Li2U3O7(PO4)2 (I41/amd) | r2SCAN shifted to the HSE06 gap | static index of refraction (electronic only) 1.76 | electronic dielectric constant 3.11 | n(589 nm) 1.79 | zero-frequency electronic birefringence Δn(0) 0.101 | birefringence at 589 nm 0.114 | νd 33